Calculated properties

| compound | symmetry | system | method | spin polarization P close to the Fermi level [%] | largest on-site spin moment [Bohr magnetons] |
|---|---|---|---|---|---|
| SnTaVS6 | Cm, no. 8 | two-dimensional structure, 2-layer slab | r2SCAN+D3(BJ) | 90.78 | 1.674 |